Computed values

cubic Y3Au3Bi2Sb2 in I213 | a learned potential, quasi-harmonic to first order, at constant pressure, on a structure that the potential relaxed and DFT didn't | heat capacity at constant pressure at 300 K by a learned potential: 248 J/(mol K)
NaCl-type scandium arsenide (ScAs) | a learned potential, quasi-harmonic to first order, at constant pressure, on a structure that the potential relaxed and DFT didn't | heat capacity at constant pressure at 300 K by a learned potential: 46.8 J/(mol K)
beta-ferric molybdate (Fe2Mo3O12) | a learned potential, quasi-harmonic to first order, at constant pressure, on a structure that the potential relaxed and DFT didn't | heat capacity at constant pressure at 300 K by a learned potential: 314 J/(mol K)
magnesiochromite (magnesium chromite) (MgCr2O4) | PET-OMat, quasi-harmonic to first order, at constant pressure, on a structure that the potential relaxed and DFT didn't | heat capacity at constant pressure at 300 K by a learned potential: 128.1 J/(mol K); vs measured: heat capacity = 126.8 J/(mol K) (298 K)
trigonal YBe4Al4P8 in P-3m1 | a learned potential, quasi-harmonic to first order, at constant pressure, on a structure that the potential relaxed and DFT didn't | heat capacity at constant pressure at 300 K by a learned potential: 347 J/(mol K)
tetragonal TiTa4C5 in I4/m | PET-OMAD, quasi-harmonic to first order, at constant pressure, on a structure that the potential relaxed and DFT didn't | heat capacity at constant pressure at 300 K by a learned potential: 184 J/(mol K)
CaSnN2 in Pna21 | a learned potential, quasi-harmonic to first order, at constant pressure, on a structure that the potential relaxed and DFT didn't | heat capacity at constant pressure at 300 K by a learned potential: 77.6 J/(mol K)
La5Pt3Al2 in I213 | a learned potential, quasi-harmonic to first order, at constant pressure, on a structure that the potential relaxed and DFT didn't | heat capacity at constant pressure at 300 K by a learned potential: 245 J/(mol K)
hexagonal Zr3Nb2NiBi3 in P63/mcm | a learned potential, quasi-harmonic to first order, at constant pressure, on a structure that the potential relaxed and DFT didn't | heat capacity at constant pressure at 300 K by a learned potential: 219.6 J/(mol K)
ScNbGaC in P63mc | PET-OMAD, quasi-harmonic to first order, at constant pressure (on a structure that the potential relaxed and DFT didn't) | heat capacity at constant pressure at 300 K by a learned potential: 84.0 J/(mol K)
triclinic CuCoMn2O6 in P1 | PET-OMat, quasi-harmonic to first order, at constant pressure (on a structure that the potential relaxed and DFT didn't) | heat capacity at constant pressure at 300 K by a learned potential: 198 J/(mol K)
orthorhombic Na2CdO2 in Pna21 | a learned potential, quasi-harmonic to first order, at constant pressure, on a structure that the potential relaxed and DFT didn't | heat capacity at constant pressure at 300 K by a learned potential: 112.5 J/(mol K)
NbCoB2 in Pnma | a learned potential, quasi-harmonic to first order, at constant pressure, on a structure that the potential relaxed and DFT didn't | heat capacity at constant pressure at 300 K by a learned potential: 72.4 J/(mol K)
tetragonal MgPd6SnB in P4/nmm | a learned potential, quasi-harmonic to first order, at constant pressure, on a structure that the potential relaxed and DFT didn't | heat capacity at constant pressure at 300 K by a learned potential: 209.7 J/(mol K)
monoclinic LiZn2BO4 in Pc | PET-OMAD, quasi-harmonic to first order, at constant pressure (on a structure that the potential relaxed and DFT didn't) | heat capacity at constant pressure at 300 K by a learned potential: 137.6 J/(mol K)
tetragonal yttrium chromate(V) (YCrO4) in I41/amd | PET-OMat, quasi-harmonic to first order, at constant pressure (on a structure that the potential relaxed and DFT didn't) | heat capacity at constant pressure at 300 K by a learned potential: 115.8 J/(mol K)
tetragonal BaRh2Si2 in I4/mmm | PET-OMAD, quasi-harmonic to first order, at constant pressure, on a structure that the potential relaxed and DFT didn't | heat capacity at constant pressure at 300 K by a learned potential: 115.0 J/(mol K)
Fe3Ni2B4 in Immm | a learned potential, quasi-harmonic to first order, at constant pressure, on a structure that the potential relaxed and DFT didn't | heat capacity at constant pressure at 300 K by a learned potential: 171.9 J/(mol K)
tetragonal NaDyPb2 in P4/mmm | PET-OMat, quasi-harmonic to first order, at constant pressure (on a structure that the potential relaxed and DFT didn't) | heat capacity at constant pressure at 300 K by a learned potential: 105.2 J/(mol K)
antiperovskite Ni3InN | PET-OMAD, quasi-harmonic to first order, at constant pressure (on a structure that the potential relaxed and DFT didn't) | heat capacity at constant pressure at 300 K by a learned potential: 111.5 J/(mol K)
cubic Cs2KVF6 in Fm-3m | PET-OMat, quasi-harmonic to first order, at constant pressure (on a structure that the potential relaxed and DFT didn't) | heat capacity at constant pressure at 300 K by a learned potential: 235 J/(mol K)
Pd2In3Sn in Pmma | a learned potential, quasi-harmonic to first order, at constant pressure, on a structure that the potential relaxed and DFT didn't | heat capacity at constant pressure at 300 K by a learned potential: 148.8 J/(mol K)
cubic V3P in Pm-3n | a learned potential, quasi-harmonic to first order, at constant pressure, on a structure that the potential relaxed and DFT didn't | heat capacity at constant pressure at 300 K by a learned potential: 88.0 J/(mol K)
hexagonal CaAuTl in P-62m | PET-OMAD, quasi-harmonic to first order, at constant pressure, on a structure that the potential relaxed and DFT didn't | heat capacity at constant pressure at 300 K by a learned potential: 76.2 J/(mol K)